Simulation summary

β-MoSi2 (P6222), Ge on Si's site, in the growth that favours it most
functional: r2SCAN with HSE06 band edges
defect formation energy of the 0 charge state for EF at the valence band edge: 0.39 eV
defect formation energy of the -2 charge state for EF at the valence band edge: 2.33 eV

Li2B6O9F2 (Cc), native O interstitial (O_i), in the growth that favours it most
functional: r2SCAN with HSE06 band edges
defect formation energy of the +1 charge state for EF at the valence band edge: 1.54 eV
defect formation energy of the 0 charge state for EF at the valence band edge: 3.13 eV
defect formation energy of the -1 charge state for EF at the valence band edge: 6.10 eV

Ga2CuAgO4 (P-6m2), Co substituting for Cu (Co_Cu), in the growth that favours it most
functional: r2SCAN with HSE06 band edges
defect formation energy of the 0 charge state for EF at the valence band edge: 1.81 eV

AgBS2 (R3c), S on the B site (S_B), in the growth that favours it most
functional: r2SCAN with HSE06 band edges
defect formation energy of the +1 charge state for EF at the valence band edge: 1.12 eV
defect formation energy of the 0 charge state for EF at the valence band edge: 2.06 eV
defect formation energy of the -1 charge state for EF at the valence band edge: 3.33 eV

Cr4BiRbO14 (P21/c), native Bi interstitial (Bi_i), in equilibrium with the phases into which the crystal would decompose
functional: r2SCAN with HSE06 band edges
remark: further charges may be stable
defect formation energy of the +2 charge state for EF at the valence band edge: -0.85 eV
defect formation energy of the +1 charge state for EF at the valence band edge: 1.04 eV
defect formation energy of the 0 charge state for EF at the valence band edge: 3.71 eV

WO3 (P21/c), P substituting for O (P_O), site 4e at 0.25 0.18 0.49, in the growth that favours it most
functional: r2SCAN with HSE06 band edges
remark: further charges may be stable
defect formation energy of the +3 charge state for EF at the valence band edge: -2.99 eV

Rb2Se2 (P-62m), Se vacancy defect (v_Se), site 2e at 0 0 0.3, in the growth that favours it most
functional: r2SCAN+rVV10 with HSE06 band edges
defect formation energy of the 0 charge state for EF at the valence band edge: 0.30 eV

In4Sc2O9 (P-3c1), H interstitial defect (H_i), in the growth that favours it most
functional: r2SCAN with HSE06 band edges
remark: further charges may be stable
defect formation energy of the +1 charge state for EF at the valence band edge: -1.81 eV
defect formation energy of the -1 charge state for EF at the valence band edge: 6.09 eV

monoclinic GeP (C2/m), H interstitial defect (H_i), in the growth that favours it most
functional: r2SCAN+rVV10 with HSE06 band edges
defect formation energy of the +1 charge state for EF at the valence band edge: 0.99 eV
defect formation energy of the -1 charge state for EF at the valence band edge: 2.55 eV

SnZnCuAgTe4 (I-4), Sn vacancy defect (v_Sn), in the growth that favours it most
functional: r2SCAN+rVV10 with HSE06 band edges
defect formation energy of the +2 charge state for EF at the valence band edge: 2.02 eV
defect formation energy of the +1 charge state for EF at the valence band edge: 2.10 eV

CsSbH2Cl8 (P-1), Ba substituting for Cs (Ba_Cs), in equilibrium with the phases into which the crystal would decompose
functional: r2SCAN+rVV10 with HSE06 band edges
remark: further charges may be stable
defect formation energy of the +1 charge state for EF at the valence band edge: -1.67 eV
defect formation energy of the -1 charge state for EF at the valence band edge: 3.71 eV

SnBiBS4 (P21), In substituting for Sn (In_Sn), in the growth that favours it most
functional: r2SCAN+rVV10 with HSE06 band edges
remark: further charges may be stable
defect formation energy of the +1 charge state for EF at the valence band edge: 0.04 eV
defect formation energy of the -1 charge state for EF at the valence band edge: 1.96 eV

InAlAs2 (R3m), As on Al's site, in the growth that favours it most
functional: r2SCAN+rVV10 with HSE06 band edges
defect formation energy of the +2 charge state for EF at the valence band edge: 0.83 eV
defect formation energy of the +1 charge state for EF at the valence band edge: 0.91 eV
defect formation energy of the 0 charge state for EF at the valence band edge: 1.40 eV
defect formation energy of the -1 charge state for EF at the valence band edge: 3.04 eV
defect formation energy of the -2 charge state for EF at the valence band edge: 4.62 eV

MgSiAsP (Cc), P on As's site, in the growth that favours it most
functional: r2SCAN with HSE06 band edges
defect formation energy of the 0 charge state for EF at the valence band edge: 0.02 eV

Mg4ZrN4 (P-1), Zr vacancy, in the growth that favours it most
functional: r2SCAN with HSE06 band edges
remark: further charges may be stable
defect formation energy of the -2 charge state for EF at the valence band edge: 9.90 eV
defect formation energy of the -3 charge state for EF at the valence band edge: 11.55 eV
defect formation energy of the -4 charge state for EF at the valence band edge: 13.95 eV

Ti2O9P2 (P-1), O vacancy defect (v_O), site 2i at 0.13 0.78 0.98, in the growth that favours it most
functional: r2SCAN with HSE06 band edges
defect formation energy of the 0 charge state for EF at the valence band edge: 1.23 eV

low-temperature Ru2Ge3, C substituting for Ge (C_Ge), site 8d at 0.07 0.22 0.96, in the growth that favours it most
functional: r2SCAN with HSE06 band edges
defect formation energy of the 0 charge state for EF at the valence band edge: 2.94 eV
defect formation energy of the -2 charge state for EF at the valence band edge: 4.74 eV

AgInW2O8 (P2/c), interstitial H, in the growth that favours it most
functional: r2SCAN with HSE06 band edges
defect formation energy of the +1 charge state for EF at the valence band edge: -0.93 eV
defect formation energy of the 0 charge state for EF at the valence band edge: 1.87 eV
defect formation energy of the -1 charge state for EF at the valence band edge: 5.38 eV

zinc-blende AlAs (F-43m), Ge on As's site, in the growth that favours it most
functional: r2SCAN with HSE06 band edges
defect formation energy of the +2 charge state for EF at the valence band edge: 1.24 eV
defect formation energy of the +1 charge state for EF at the valence band edge: 0.94 eV
defect formation energy of the 0 charge state for EF at the valence band edge: 1.02 eV
defect formation energy of the -1 charge state for EF at the valence band edge: 1.66 eV

P2S7 (P21/c), S vacancy defect (v_S), site 4e at 0.45 0.1 0.62, in the growth that favours it most
functional: r2SCAN+rVV10 with HSE06 band edges
remark: further charges may be stable
defect formation energy of the 0 charge state for EF at the valence band edge: 0.60 eV

petedunnite (ZnCaSi2O6) (C2/c), O vacancy defect (v_O), site 8f at 0.14 0.25 0.68, in the growth that favours it most
functional: r2SCAN with HSE06 band edges
remark: further charges may be stable
defect formation energy of the +2 charge state for EF at the valence band edge: -4.65 eV
defect formation energy of the +1 charge state for EF at the valence band edge: -0.55 eV
defect formation energy of the 0 charge state for EF at the valence band edge: 2.32 eV

CaBiO4CF (Pcca), F vacancy defect (v_F), in the growth that favours it most
functional: r2SCAN with HSE06 band edges
remark: The perfect crystal gains by a distortion that a defect or a carrier set off in another calculation, so it is probably unstable at 0 K, and these numbers are for the undistorted form
defect formation energy of the +1 charge state for EF at the valence band edge: -2.43 eV
defect formation energy of the 0 charge state for EF at the valence band edge: 1.61 eV

BaAsF7 (P-1), native F interstitial (F_i), in the growth that favours it most
functional: r2SCAN with HSE06 band edges
defect formation energy of the +1 charge state for EF at the valence band edge: 0.80 eV
defect formation energy of the 0 charge state for EF at the valence band edge: 2.14 eV
defect formation energy of the -1 charge state for EF at the valence band edge: 4.33 eV

La2NBr2F (Ibam), La vacancy defect (v_La), in the growth that favours it most
functional: r2SCAN with HSE06 band edges
remark: further charges may be stable
defect formation energy of the +3 charge state for EF at the valence band edge: -0.55 eV
defect formation energy of the +2 charge state for EF at the valence band edge: 0.45 eV
defect formation energy of the +1 charge state for EF at the valence band edge: 2.30 eV
defect formation energy of the 0 charge state for EF at the valence band edge: 4.38 eV
defect formation energy of the -1 charge state for EF at the valence band edge: 6.79 eV